Simulation summary

| crystal | space group | functional | result |
|---|---|---|---|
| NbSeI3 | P2/c | r2SCAN+D4 | heat of formation -0.64 eV atom⁻¹ |
| NaYO2 | R-3m | PET-OMAD-S (machine-learned potential) | elastic stiffness constant C44 26.57 GPa; Poisson's ratio νH in the Hill approximation 0.263; polycrystalline longitudinal sound velocity 5.840 km/s; vt (polycrystal) 3.314 km/s; Debye temperature derived from elastic moduli 458.5 K |